Calculated properties

Crystal & Space group & Case & Functional & Result \\
\hline
α-silver gallate & R-3m, No. 166 & O 1s core electrons, reference: IrO2, in space group 136 & r²SCAN & core-level binding energy referenced to the VBM 529.23 eV; binding energy shift ΔE$_B$ -0.77 eV; initial-state component of the XPS chemical shift -1.99 eV; screening contribution to the core-level shift 1.21 eV \\
3R-tungsten(IV) sulfide & R3m, No. 160 & W 4f core electrons, reference: tungsten, in space group 229 & r²SCAN & core-level binding energy referenced to the VBM 32.25 eV; binding energy shift ΔE$_B$ 0.85 eV; initial-state component of the XPS chemical shift 0.63 eV; screening contribution to the core-level shift 0.22 eV \\
hexagonal barium aluminum oxide & P6$_3$, No. 173 & O 1s core electrons & HSE06 & core-level binding energy referenced to the VBM 526.75 eV \\
wurtzite magnesium selenide & P6$_3$mc, No. 186 & Se 3d5/2 core electrons & HSE06 & core-level binding energy referenced to the VBM 51.78 eV \\